Calculated properties

FeSO4 (Pnma), (110) surface, ending in O over O, from the bulk band edges by r2SCAN+U -> VBM depth below vacuum 7.12 eV
Sc4GeSiC (Cmcm) by DFT-r2SCAN -> principal EFG component V_zz at the Ge site -5.33 ×10²¹ V/m², EFG asymmetry parameter η at the Ge site 0.00, absolute value of eQV_zz/h at the germanium nucleus 25.3 MHz, highest ν_NQR(Ge) 4.21 MHz, principal EFG component V_zz at the Si site -2.11 ×10²¹ V/m², EFG asymmetry parameter η at the Si site 0.00